Computed values

Task: estimate the HSE06 + SOC result for Ca3GeN3 (R-3).
Answer: ratio of a-axis electrical conductivity to relaxation time at 900 K without doping 0.0036 ×10¹⁸ per Ω m s and undoped conductivity σ along lattice vector c divided by scattering time τ at 900 K 0.0044 ×10¹⁸ per Ω m s

Q: What does HSE06 + SOC give for Au2P3 (C2/m)?
A: The smallest eigenvalue of the σ/τ tensor at zero doping and 300 K is 0.89 ×10¹⁸ per Ω m s, the smallest eigenvalue of the σ/τ tensor at zero doping and 600 K is 1.6 ×10¹⁸ per Ω m s and the smallest eigenvalue of the σ/τ tensor at zero doping and 900 K is 2.6 ×10¹⁸ per Ω m s.